With rev-vdW-DF2, we obtain for Nb3SnS8 in Imm2, no. 44 a volume of the unit cell (Z = 2) of 488.7 Å³. Calculations on half-Heusler TiPtSn in F-43m with PET-OMat-S+D3(BJ) (machine-learned potential) yield a volume of the unit cell of 234.1 Å³, a number of formula units Z of 4 and a volume per atom of 19.51 Å³. Calculations on KEuSiS4 in P21 with r2SCANh yield a volume of the unit cell of 359.5 Å³ and a number of formula units Z of 2. With DFT (r2SCAN), we obtain for Na2BaV4N8 in P4mm, no. 99 a volume of the unit cell (15 atoms) of 221.0 Å³. Calculations on LaBi2O4Br in P4/mmm with WC yield a volume of the unit cell (Z = 1) of 146.8 Å³ and a volume per atom of 18.36 Å³. Calculations on MoReS4 in P-6m2, no. 187 with DFT (LDA) yield a volume of the unit cell (Z = 1) of 99.42 Å³. Calculations on AgLaF4 in P4/mmm with DFT (LDA) yield a volume of the unit cell (Z = 1) of 89.19 Å³. Calculations on YScAuAg in P4mm with DFT (PBEsol) yield a volume of the unit cell of 83.35 Å³, a number of atoms in the cell of 4 and a volume per atom of 20.84 Å³. With B3LYP, we obtain for ordered Sn0.25Ge0.75Se in R3, no. 146 a volume of the unit cell (hexagonal axes) of 722.4 Å³ and a number of atoms in the cell of 24. With GFN1-xTB (tight binding), we obtain for GeSi7C8 in Cm, no. 8 a volume of the unit cell of 365.1 Å³, a number of formula units Z of 2 and a volume per atom of 11.41 Å³. With DFT (r2SCAN), we obtain for ZnAl2Se4 in I-4 a volume of the unit cell of 338.4 Å³, a number of formula units Z of 2 and a volume per atom of 24.17 Å³. With DFT (PBEsol), we obtain for Pb2BiF7 in Cm, no. 8 a volume of the unit cell of 309.6 Å³ and a number of formula units Z of 2.